Calculated properties

crystal & symmetry & method & bulk modulus K [GPa] \\
\hline
Fe5Ir4 & I4/mmm & DFT (r2SCAN) & 230 \\